Li8GeO6 in P63cm / DFT (r2SCAN) / switching barrier upper bound 98.5 meV/atom / polar well depth upper bound 98.5 meV/atom / ideal switching field upper bound 281 MV/cm / non-polar reference's energy above the crystal 98.5 meV/atom
C₁₁H₂₄N₂O₄ in P1 / r²SCAN+rVV10 / switching barrier upper bound 136 meV/atom / polar well depth upper bound 136 meV/atom / non-polar reference's energy above the crystal 136 meV/atom
Zn₂VO(PO₄)₂ in I4cm / r²SCAN+U / switching barrier upper bound 169 meV/atom